Calculated properties

Calculations on BCaNaO3 [No. 15] with r2SCAN yield a cell volume of 292.8 Å³ and a number of formula units Z of 4.